DFT results

r2SCAN meta-GGA run on LaAsSe3 (space group Pnma, orthorhombic) finished: electron effective mass for density of states calculations = 0.99 mₑ, CB effective density of states at 300 K = 2.5e+19 per cm³, ΔE to next CB = 0.00 eV, hole eff. mass = 0.40 mₑ, density of states effective mass of holes = 0.60 mₑ, VB effective density of states at 300 K = 1.2e+19 per cm³
r2SCAN meta-GGA run on BaPm2PtO5 (space group P4/mbm) finished: electron effective mass for density of states calculations = 1.2 mₑ, CB effective density of states at 300 K = 3.4e+19 per cm³, ΔE to next CB = 0.00 eV, hole eff. mass = 2.4 mₑ, density of states effective mass of holes = 3.2 mₑ, VB effective density of states at 300 K = 1.4e+20 per cm³
r2SCAN meta-GGA run on Na3Ca2AuO6 (space group C2/m, monoclinic) finished: electron effective mass for density of states calculations = 3.5 mₑ, CB effective density of states at 300 K = 1.7e+20 per cm³, ΔE to next CB = 0.19 eV, hole eff. mass = 3.4 mₑ, density of states effective mass of holes = 5.9 mₑ, VB effective density of states at 300 K = 3.6e+20 per cm³
r2SCAN+rVV10 run on lead monoxide (space group P6_3mc, hexagonal) finished: electron effective mass for density of states calculations = 1.2 mₑ, CB effective density of states at 300 K = 3.2e+19 per cm³, ΔE to next CB = 0.71 eV, hole eff. mass = 1.3 mₑ, density of states effective mass of holes = 1.6 mₑ, VB effective density of states at 300 K = 4.9e+19 per cm³
r2SCAN meta-GGA run on LiCa2IO6 (space group R-3, rhombohedral) finished: electron effective mass for density of states calculations = 0.93 mₑ, CB effective density of states at 300 K = 2.3e+19 per cm³, ΔE to next CB = 2.67 eV, hole eff. mass = 3.2 mₑ, density of states effective mass of holes = 7.7 mₑ, VB effective density of states at 300 K = 5.4e+20 per cm³
r2SCAN+rVV10 run on potassium calcium bromide (space group Cmcm, orthorhombic) finished: electron effective mass for density of states calculations = 0.92 mₑ, CB effective density of states at 300 K = 2.2e+19 per cm³, ΔE to next CB = 0.11 eV, hole eff. mass = 2.3 mₑ, density of states effective mass of holes = 2.2 mₑ, VB effective density of states at 300 K = 7.9e+19 per cm³
r2SCAN+rVV10 run on TlAgIn2Cl8 (space group R-3, rhombohedral) finished: electron effective mass for density of states calculations = 1.1 mₑ, CB effective density of states at 300 K = 2.7e+19 per cm³, ΔE to next CB = 0.47 eV, hole eff. mass = 12 mₑ, density of states effective mass of holes = 21 mₑ, VB effective density of states at 300 K = 2.4e+21 per cm³
r2SCAN meta-GGA run on Hf2ON2 (space group P1, triclinic) finished: electron effective mass for density of states calculations = 0.71 mₑ, CB effective density of states at 300 K = 1.5e+19 per cm³, ΔE to next CB = 0.54 eV, hole eff. mass = 2.1 mₑ, density of states effective mass of holes = 3.9 mₑ, VB effective density of states at 300 K = 2e+20 per cm³
r2SCAN meta-GGA run on Rb2Li2PdO4 (space group C2/m) finished: electron effective mass for density of states calculations = 6.9 mₑ, CB effective density of states at 300 K = 4.5e+20 per cm³, ΔE to next CB = 1.09 eV, hole eff. mass = 5.6 mₑ, density of states effective mass of holes = 9.4 mₑ, VB effective density of states at 300 K = 7.2e+20 per cm³
r2SCAN meta-GGA run on Ba4CeZr3O12 (space group Im-3m, cubic) finished: electron effective mass for density of states calculations = 17 mₑ, CB effective density of states at 300 K = 1.8e+21 per cm³, ΔE to next CB = 0.30 eV, hole eff. mass = 2.4 mₑ, density of states effective mass of holes = 14 mₑ, VB effective density of states at 300 K = 1.4e+21 per cm³
r2SCAN+rVV10 run on NbHBr6 (space group P-1, triclinic) finished: electron effective mass for density of states calculations = 3.2 mₑ, CB effective density of states at 300 K = 1.4e+20 per cm³, ΔE to next CB = 0.13 eV, hole eff. mass = 2.5 mₑ, density of states effective mass of holes = 5.2 mₑ, VB effective density of states at 300 K = 2.9e+20 per cm³
r2SCAN meta-GGA run on Ba2Cu2F7 (space group P-1) finished: electron effective mass for density of states calculations = 14 mₑ, CB effective density of states at 300 K = 1.3e+21 per cm³, separation between the lowest conduction band and the next one of the same spin = 1.81 eV, spin splitting between the conduction band edges = 1.80 eV, hole eff. mass = 15 mₑ, density of states effective mass of holes = 11 mₑ
r2SCAN+rVV10 run on C21H24O8S2 (space group P1, triclinic) finished: electron effective mass for density of states calculations = 5.4 mₑ, CB effective density of states at 300 K = 3.2e+20 per cm³, ΔE to next CB = 0.43 eV, hole eff. mass = 10 mₑ, density of states effective mass of holes = 7.9 mₑ, VB effective density of states at 300 K = 5.6e+20 per cm³
r2SCAN+rVV10 run on CsDyCdSe3 (space group Cmcm, orthorhombic) finished: electron effective mass for density of states calculations = 0.84 mₑ, CB effective density of states at 300 K = 1.9e+19 per cm³, ΔE to next CB = 0.12 eV, hole eff. mass = 0.77 mₑ, density of states effective mass of holes = 1.2 mₑ, VB effective density of states at 300 K = 3.1e+19 per cm³
r2SCAN meta-GGA run on cubic perovskite caesium magnesium fluoride finished: electron effective mass for density of states calculations = 0.45 mₑ, CB effective density of states at 300 K = 7.5e+18 per cm³, ΔE to next CB = 1.29 eV, hole eff. mass = 2.8 mₑ, density of states effective mass of holes = 12 mₑ, VB effective density of states at 300 K = 9.9e+20 per cm³
r2SCAN meta-GGA run on Li3CuV4O12 (space group C2, monoclinic) finished: electron effective mass for density of states calculations = 4.7 mₑ, CB effective density of states at 300 K = 2.6e+20 per cm³, ΔE to next CB = 0.02 eV, hole eff. mass = 9.4 mₑ, density of states effective mass of holes = 8.7 mₑ, VB effective density of states at 300 K = 6.4e+20 per cm³